Computed values

LDA run on Mg2AuN (space group R3m) finished: conventional cell volume (hexagonal axes) = 167.3 Å³, number of atoms in the cell = 12, volume per atom = 13.94 Å³
HSE06 run on SrRuTeO6 (space group P312) finished: conventional cell volume = 126.9 Å³, number of formula units Z = 1
PBEsol+U run on KCuTe (space group P63/mmc) finished: conventional cell volume (Z = 2) = 173.4 Å³, volume per atom = 28.90 Å³
PBEsol run on Ag2PbGeCl6 (space group R3) finished: conventional cell volume (hexagonal axes, 30 atoms) = 771.8 Å³
CHGNet 0.3.0 (machine-learned potential) run on fcc W finished: conventional cell volume (4 atoms) = 66.07 Å³, volume per atom = 16.52 Å³
r²SCAN+rVV10 run on Sr3Bi4O9 (space group P21/m) finished: conventional cell volume = 1166 Å³, number of atoms in the cell = 64
r2SCAN run on SrCaAs2 (space group P-6m2) finished: conventional cell volume = 115.1 Å³, number of formula units Z = 1
r2SCAN run on cotunnite-type SrH2 finished: conventional cell volume (Z = 4) = 178.2 Å³